{"formula": "orthorhombic VPd2", "sg": "No. 71", "case": "uniaxial strain ∥ [001]: -0.8%", "xc": "r2SCAN", "longest distance from V to its first shell of neighbours [Å]": 2.763, "mean transverse strain [%]": 0.271}